With DFT-r2SCAN, we obtain for Pb2Y2O7 [Fd-3m] an energy above hull of 0.0 meV/atom, a cohesive energy of 5.39 eV/atom, a density of 7.71 g/cm³ and a formation energy with spin-orbit coupling of -2.276 eV/atom.
With r2SCAN+U, we obtain for CrSnAsO6 [P4_2nm] a gap slope with pressure of 32.3 meV/GPa, a calculated gap slope with log volume of -7.24 eV, a calculated least direct gap slope with log volume of -7.56 eV, a log moment slope with log volume of 0.15 and a hydrostatic bulk modulus of 224 GPa.
With r2SCAN+rVV10 with HSE06 band edges, we obtain for C2/m Nb2Se(100) on Fm-3m NaCl(110), fit 2 (remark: this method failed a lab check: a barrier's change between two metals on one substrate) an electron barrier of 2.03 eV and a hole barrier of 4.66 eV.
With DFT-r2SCAN, we obtain for Sc5Hf3N8 [R-3m] a colour CIELAB (L*) of 62, a colour CIELAB (a*) of 59, a colour CIELAB (b*) of 38 and a colour CIELAB (C*) of 70.
With DFT-r2SCAN, we obtain for LaIrPtSi2 [P4/nmm] a states at Fermi level with spin-orbit coupling of 0.30 per eV per atom and a cohesive energy with spin-orbit coupling of 6.12 eV/atom.
With DFT-r2SCAN, we obtain for BaEu2Si3O10 [P2_1/m] an energy above hull of 8 meV/atom, a cohesive energy of 6.25 eV/atom and a density of 5.10 g/cm³.
With r2SCAN+U, we obtain for ZrWO4 [I4_1/amd] (evaluated at temperature T = 300 K) a frequency below which heat is carried (50%) of 100 cm-1 and a frequency below which heat is carried (90%) of 389 cm-1.
With DFT-r2SCAN, we obtain for Cu3OF5 [P1] a states at the Fermi level per eV per atom of its element (Cu 3d) of 0.17, a states at the Fermi level per eV per atom of its element (O 2p) of 0.18 and a states at the Fermi level per eV per atom of its element (F 2p) of 0.029.
With CHGNet 0.3.0 (machine-learned potential), we obtain for FeB [Cmcm] (under +6.75% shear between [100] and [001]) an energy relative to the unstrained cell of 7.195 meV/atom and a shear stress of 4.596 GPa.
Calculations on BaRh2GaAs [I4mm] (+1% biaxial strain in the (100) plane, other dimensions held) with DFT-r2SCAN yield a mean distance to the nearest neighbour of 2.637 Å, a shortest distance from Rh to its first shell of neighbours of 2.423 Å and a longest distance from Rh to its first shell of neighbours of 2.465 Å.
With r2SCAN+U, we obtain for Ba2Fe2O5 [Imma] a hole mass (along a) of 0.48 m_e, a hole mass (along c) of 0.76 m_e and a hole mass (along b) of 15 m_e.
With DFT-r2SCAN, we obtain for Pt12In3Sn [P4/mmm] a states at the Fermi level of 0.69 per eV per atom.
Calculations on BaRh2In [R-3m] with DFT-PBEsol yield a bulk modulus of 68 GPa.
With DFT-r2SCAN, we obtain for NiTi17N18 [P4/mmm] a shear modulus of 198 GPa and a Young's modulus of 485 GPa.
With DFT-r2SCAN, we obtain for the (100) surface of Ag2W2O7 [P-1] (ending in O over O and O) an outer atoms move out from slab middle (O) of -0.09 Å.
With MGGAC, we obtain for Fe5Rh(100) [C2/m] (d_slab = 17.2 Å) a net moment of 2.56 μB/atom.
With DFT-PBEsol, we obtain for TiAu4Al3 [P4/mmm] an elastic constant C33 of 191.8 GPa, an elastic constant C44 of 41.84 GPa, a Poisson's ratio (Hill average) of 0.393, a longitudinal speed of sound in a polycrystal of 4.036 km/s, a transverse speed of sound in a polycrystal of 1.694 km/s and an elastic Debye temperature of 226.2 K.
Calculations on AlSbO4 [I41md] with DFT-r2SCAN yield a shear modulus of 131 GPa and a Young's modulus of 329 GPa.
With DFT-r2SCAN, we obtain for AlRuO4 [P21/c] a bulk modulus of 234 GPa.
Calculations on Ti3Mn2Cd [P4/mmm] with DFT-r2SCAN yield an energy of formation of -0.09 eV/atom.
With rev-vdW-DF2, we obtain for CsNO2 [P3_121] a volume of 19.8 Å³/atom.
Calculations on Mn5Sb [Cmmm] with DFT-r2SCAN yield a plasma frequency of 3.46 eV, a rms Fermi velocity of 3.28 ×10⁵ m/s, a resistivity times mean free path of 14.7 ×10⁻¹⁶ Ω m², a lowest plasma frequency of 2.47 eV, a highest plasma frequency of 3.92 eV and a resistivity times mean free path along best axis of 11.9 ×10⁻¹⁶ Ω m².
With DFT-r2SCAN, we obtain for GeSi3C3Sn [Cm] (-0.5% isotropic strain within the (010) plane) a longest distance from Ge to its first shell of neighbours of 2.429 Å and a strain normal to the (010) plane of 0.217 %.
Calculations on Y5NiPb3 [P6_3/mcm] with DFT-r2SCAN yield a states at Fermi level with spin-orbit coupling of 0.75 per eV per atom.
With DFT-r2SCAN, we obtain for Na7Be8MnSiO4(AsO4)7(12-1) [C2] a surface energy of 0.88 J/m2.
Calculations on YNi3 on Si(001) with DFT-r2SCAN yield an interface energy of -0.08 J/m².
With DFT-r2SCAN, we obtain for Nb4GeC3 [P6_3/mmc] a reflectance (450 nm) of 54 %, a reflectance (550 nm) of 58 %, a reflectance (633 nm) of 60 % and a reflectance (650 nm) of 60 %.
Calculations on CsPuSnI6 [P312] with r2SCAN+U yield a net moment of 0.56 μB/atom.
Calculations on the Rh (001)/TiN (001) interface with r2SCAN+rVV10 yield a work of separation of 3.36 J/m², a work of adhesion (at most twice the metal's surface energy) of 3.36 J/m², a contact angle of 84.7 degrees and a spacing of 2.02 Å.
Calculations on the TaIr3/Ge (111) contact with r2SCAN with HSE06 band edges (remark: this method failed its lab check) yield an electron barrier of 0.64 eV and a hole barrier of 0.01 eV.
Calculations on Sc2CuAl [Fm-3m] with DFT-r2SCAN yield a plasma frequency of 3.71 eV, a rms Fermi velocity of 4.01 ×10⁵ m/s and a resistivity times mean free path of 14.9 ×10⁻¹⁶ Ω m².
Calculations on TaPt2Se3Te3 [Cm] (at a pressure of 4 GPa) with rVV10 yield a volume of 23.7 Å³/atom.